DFT (r2SCAN) gives Cu2Ga2Se3S [C2] a shear modulus G of 34 GPa and an E of 88 GPa.

DFT (r2SCAN) gives orthorhombic SrPd$_3$B [No. 74] a bulk modulus B of 94 GPa.

DFT (r2SCAN) predicts that CsNaNb2O6 [Pm] has a formation energy from the elements of -2.7 eV/atom.

r2SCAN+rVV10 gives tetragonal RbNaPa$_2$S$_5$ [No. 140] a Pa 6d contribution to N(E$_F$) in states per eV per Pa atom of 0.10, a Pa 5f contribution to N(E$_F$) in states per eV per Pa atom of 0.69 and a S 3p contribution to N(E$_F$) in states per eV per S atom of 0.018.

DFT (r2SCAN) predicts that monoclinic ordered Mg$_{0.5}$Cd$_{0.5}$O [No. 8] has a Pugh's ratio B/G of 3.63, a longitudinal sound velocity of 5.53 km s⁻¹, a v$_t$ of 2.48 km s⁻¹, a mean sound speed of 2.80 km s⁻¹, a Θ$_D$ of 347 K and a minimum lattice contribution to the thermal conductivity of 1.0 W m⁻¹ K⁻¹.

r2SCAN+rVV10 predicts that rhombohedral AcBrClF [No. 160] has a number of electrons in occupied 6d states per Ac atom of 1.0, an occupied Ac 6d band centre relative to the VBM of -2.45 eV, a number of electrons in occupied 5f states per Ac atom of 0.4, an occupied Ac 5f band centre relative to the VBM of -2.10 eV, a number of electrons in occupied 4p states per Br atom of 5.3 and an occupied Br 4p band centre relative to the VBM of -0.76 eV.

DFT (r2SCAN) predicts that orthorhombic SrGeS$_2$ [No. 26] has a Ge–S nearest-neighbor distance of 2.28 Å and a Sr–S nearest-neighbor distance of 2.99 Å.

r2SCAN+rVV10 predicts that As$_{35}$Sb$_{31}$Se$_{34}$ glass (remark: a learned potential made the glass) has a Born effective charge averaged over As atoms of -0.05 e, a Born effective charge averaged over Sb atoms of 2.45 e and a Born effective charge averaged over Se atoms of -2.18 e.

hybrid DFT (HSE06) predicts that the (100) surface plane of half-Heusler TaRhSn (outermost layer half a layer of Rh, subsurface TaSn, from the bulk band edges) has a conduction band minimum below the vacuum level of 3.4 eV.

r2SCAN+rVV10 gives monoclinic SrPb$_2$CdCl$_8$ [No. 10] an E$_{hull}$ of 71 meV per atom, a cohesive energy of the solid of 3.42 eV/atom, a D$_{calc}$ of 4.19 g/cc and a formation energy per atom including spin-orbit coupling of -1.697 eV/atom.

DFT (r2SCAN) predicts that scheelite-type AgTcO$_4$ has an electronic dielectric constant of 5.12, a frequency of the softest optical mode at the Brillouin-zone center of 69 cm⁻¹ and a highest phonon frequency at Γ with the non-analytical term correction of 916 cm⁻¹.

DFT (r2SCAN) gives tetragonal YRh$_4$In$_3$ [No. 123] a number of electrons in occupied 5p states per In atom of 2.0 and an occupied In 5p band center relative to the Fermi level of -3.72 eV.

r2SCAN+rVV10 predicts that amorphous Si66B27Ba7 oxynitride with 19% N (remark: a learned potential made the glass) has a high-frequency relative permittivity (ε$_∞$) of 2.49 and a static dielectric constant of 5.46.

DFT (r2SCAN) predicts that monoclinic Y$_4$Al$_2$S [No. 12] has a mean Bader basin volume V$_{Bader}$ of Y of 20.3 Å³, a mean Bader basin volume V$_{Bader}$ of Al of 35.5 Å³ and a mean Bader basin volume V$_{Bader}$ of S of 26.5 Å³.

DFT (r2SCAN) gives Zn4FeSe5 [Cm] a hole eff. mass (b direction) of 7.3 m_0, a hole eff. mass (7° from ab-plane normal) of 13 m_0 and an effective mass of holes at 7° to the a-axis of 28 m_0.

r2SCAN with spin–orbit coupling gives high-pressure orthorhombic FeP$_4$ a SOC-induced valence-band spin splitting of 25 meV and a CB spin splitting of 20 meV.

hybrid DFT (HSE06) gives monoclinic CaMg$_3$H$_4$N$_4$ [No. 3] a volume per atom of 11 A^3/atom.

DFT (r2SCAN) predicts that tetragonal Sr$_3$CaGa [No. 136] has a magnetization M of 0.0 μB/atom.

DFT (r2SCAN) predicts that La3ZnAl3Ge2 [P-62m] has a bulk modulus B of 71 GPa.

HSE06 with spin–orbit coupling predicts that electrons in Rb4SnO4 [P-1] has a Seebeck coefficient at 900 K and a carrier concentration of 1e+18 cm⁻³ of -524 μV/K, a Seebeck coefficient at 900 K and a carrier concentration of 1e+19 cm⁻³ of -328 μV/K and a Seebeck coefficient at 900 K and a carrier concentration of 1e+20 cm⁻³ of -148 μV/K.

DFT (PBEsol) predicts that monoclinic KCdClBr$_2$ [No. 11] has a lowest zone-center optical phonon frequency (negative if imaginary) of 39.66 cm⁻¹, a mean electronic dielectric constant ε$_∞$ of 3.365 and an orientationally averaged refractive index in the long-wavelength limit of 1.834.

DFT (PBEsol) gives tetragonal ZrCo$_2$As$_2$ [No. 139] a transverse acoustic velocity v$_T$ in polycrystalline form of 2.506 km s⁻¹ and a Θ$_D$ (elastic) of 346.7 K.

DFT-LDA gives trigonal ordered Cs$_{0.5}$K$_{0.5}$ZnAs [No. 164] a calculated E$_g$ of 0.2 eV.

dielectric-dependent PBE0 gives amorphous Zr$_{0.6}$La$_{0.4}$O$_{1.8}$ on top of Si (remark: a learned potential made the glass; this method failed its lab check) a calculated gate dielectric bandgap of 5.531 eV.

hybrid DFT (HSE06) gives rhombohedral Sc$_3$In$_2$Al$_2$N$_7$ [No. 166] (+2% (0001) biaxial strain) a lowest zone-center optical phonon frequency (negative if imaginary) of 74.45 cm⁻¹.

DFT (r2SCAN) predicts that Ti5Ir4Pt [P4/mmm] has a number of electrons in occupied 3d states per Ti atom of 2.8, an occupied Ti 3d band center relative to the Fermi level of -2.67 eV, a number of electrons in occupied 5d states per Ir atom of 8.0, an occupied Ir 5d band center relative to the Fermi level of -3.62 eV, a number of electrons in occupied 5d states per Pt atom of 8.9 and an occupied Pt 5d band center relative to the Fermi level of -4.16 eV.

WC predicts that Nb4CN3 [Cmmm] has a DOS within ~0.2 eV of E$_F$ of 0.398 states/eV per atom.

DFT (PBEsol) predicts that tetragonal Y$_2$Mn$_3$CrSi$_4$ [No. 115] has a volume per atom of 15 A^3/atom.

r2SCAN+U predicts that triclinic Ca$_2$Mo$_3$O$_8$ [No. 2] has a mean Bader effective charge Q$_B$ of Ca of 1.64 e, a mean Bader effective charge Q$_B$ of Mo of 2.30 e and a mean Bader effective charge Q$_B$ of O of -1.27 e.

DFT (r2SCAN) gives Zr9Ni2P4 [P4/mbm] a 11 component of the elastic stiffness tensor in Voigt notation of 262 GPa, a 12 component of the elastic stiffness tensor in Voigt notation of 73.2 GPa, a 13 component of the elastic stiffness tensor in Voigt notation of 107 GPa, a 33 component of the elastic stiffness tensor in Voigt notation of 214 GPa, a 44 component of the elastic stiffness tensor in Voigt notation of 99.2 GPa and a 66 component of the elastic stiffness tensor in Voigt notation of 74.6 GPa.

DFT (r2SCAN) predicts that tetragonal LiHgPO4 [I-4] has a hole effective mass m$_h$* in the (001) plane of 7.1 m_0 and a hole eff. mass (c direction) of 8.3 m_0.

DFT (r2SCAN) predicts that trigonal Y$_6$Al$_2$SiS$_{14}$ [No. 143] (at T = 300 K) has a frequency at 50% cumulative lattice thermal conductivity for 100 nm grains of 47 cm⁻¹ and a frequency at 90% cumulative lattice thermal conductivity for 100 nm grains of 111 cm⁻¹.